crystal	symmetry	theory	result
FeGeSbO6	P42nm	r2SCAN+U shifted to the HSE06 gap	refractive index at 589 nm (E ⊥ c) 2.07; refractive index n in the crystallographic c direction at λ = 589 nm 2.17
NaAsP₂O₈	C2/m	r2SCAN shifted to the HSE06 gap	principal refractive index at 589 nm (30° from a) 1.65; refractive index nb at 589 nm 1.67; index of refraction at 589 nm for light polarized 28° from the c-axis 1.72
Li₄GaRuO₆	C2	r2SCAN shifted to the HSE06 gap	index of refraction at 589 nm for light polarized perpendicular to the ab-plane 2.18; n (λ = 589 nm, E at 20° to b) 2.33; principal refractive index at 589 nm (20° from a) 2.42
C20H24N2O6S2	P-1	r2SCAN+rVV10 shifted to the HSE06 gap	n (λ = 589 nm, E at 35° to b) 1.62; principal refractive index at 589 nm (25° from a) 1.80; index of refraction at 589 nm for light polarized 29° from the c-axis 1.86